DFT results

## CaCuSb (space group P63/mmc), copper interstitial
HSE results
trap level E_t − E_v (+1/0): 0.28 eV
trap depth E_c − E_t (+1/0): 0.01 eV

## 2H-tungsten diselenide, niobium incorporated on the tungsten sublattice neighboring phosphorus incorporated on the selenium sublattice
r²SCAN results
trap level E_t − E_v (0/-1): 0.11 eV
trap level E_t − E_v (-1/-2): 0.50 eV

## YBiO3 (space group R3c), interstitial hydrogen
r2SCAN with HSE06 band edges results
remark: further charges may be stable
trap level E_t − E_v (+1/-1): 2.95 eV
trap depth E_c − E_t (+1/-1): 1.36 eV

## chalcopyrite ZnSiAs2 (space group I-42d), Zn on Si's site
r2SCAN with HSE06 band edges results
trap level E_t − E_v (0/-1): 0.13 eV
trap depth E_c − E_t (0/-1): 1.64 eV
trap level E_t − E_v (-1/-2): 0.44 eV
trap depth E_c − E_t (-1/-2): 1.32 eV

## tungstenite (tungsten disulphide) (space group P63/mmc), interstitial zinc
HSE results
remark: further charges may be stable
trap level E_t − E_v (+2/+1): 0.59 eV
trap depth E_c − E_t (+2/+1): 1.00 eV
trap level E_t − E_v (+1/0): 0.97 eV
trap depth E_c − E_t (+1/0): 0.61 eV

## zinc orthostannate (space group Cmmm), antimony incorporated on the tin sublattice
DD-RSH-CAM results
trap level E_t − E_v (+1/0): 3.70 eV
trap depth E_c − E_t (+1/0): 0.01 eV

## Ba3Al2F12 (space group Pnnm), aluminum interstitial
HSE results
trap level E_t − E_v (0/-1): 7.69 eV
trap depth E_c − E_t (0/-1): 1.53 eV
trap level E_t − E_v (-1/-3): 8.00 eV
trap depth E_c − E_t (-1/-3): 1.22 eV

## monoclinic zirconium oxide, carbon incorporated on the oxygen sublattice neighboring an oxygen monovacancy
HSE results
trap level E_t − E_v (0/-1): 4.37 eV
trap depth E_c − E_t (0/-1): 0.84 eV
trap level E_t − E_v (-1/-2): 4.71 eV
trap depth E_c − E_t (-1/-2): 0.50 eV

## cation-ordered wurtzite Zn3WN4, tungsten interstitial
r2SCAN with HSE06 band edges results
trap level E_t − E_v (0/-1): 2.80 eV
trap depth E_c − E_t (0/-1): 1.05 eV
trap level E_t − E_v (-1/-2): 3.60 eV
trap depth E_c − E_t (-1/-2): 0.24 eV

## cubic perovskite strontium metasilicate, phosphorus incorporated on the silicon sublattice
HSE results
trap level E_t − E_v (+1/-1): 3.63 eV
trap depth E_c − E_t (+1/-1): 1.09 eV

## dolomite-type MgSn(BO3)2, aluminum incorporated on the tin sublattice
HSE results
remark: further charges may be stable
trap level E_t − E_v (0/-1): 1.00 eV
trap depth E_c − E_t (0/-1): 4.84 eV

## TeO2 (space group C2/c), Nb on Te's site
HSE results
trap level E_t − E_v (+1/-1): 2.03 eV
trap depth E_c − E_t (+1/-1): 1.74 eV
trap level E_t − E_v (-1/-3): 3.51 eV
trap depth E_c − E_t (-1/-3): 0.26 eV

## Cu2InGaS4 (space group I-4), nitrogen incorporated on the sulfur sublattice
DD-RSH-CAM results
trap level E_t − E_v (0/-1): 1.42 eV
trap depth E_c − E_t (0/-1): 0.82 eV

## Sc11Nb3O24 (space group P1), Zr on Sc's site, site 1a at 0.18 0.36 0.88
HSE results
trap level E_t − E_v (+1/0): 3.85 eV
trap depth E_c − E_t (+1/0): 0.94 eV

## brannerite-type magnesium metavanadate, lithium incorporated on the magnesium sublattice
DD-RSH-CAM results
trap level E_t − E_v (+3/+2): 0.73 eV
trap depth E_c − E_t (+3/+2): 4.65 eV

## sodium orthoplumbate (space group P-1), aluminum incorporated on the lead sublattice
r2SCAN with HSE06 band edges results
trap level E_t − E_v (0/-1): 2.19 eV
trap depth E_c − E_t (0/-1): 0.62 eV